Computed values

At the r2SCAN level, Hf3IrN [Cmcm] shows a states at the Fermi level of 0.38 per eV per atom.
According to r2SCAN, tetragonal Ho12Pt7In intermetallic [I4/mcm] has a states at the Fermi level of 0.60 per eV per atom.